Calculated properties

formula & space group & method & unit-cell volume (Z = 2) [Å³] \\
\hline
Mg₃Hf₂TaN₆ & C2/m & DFT (r2SCAN) & 261.6 \\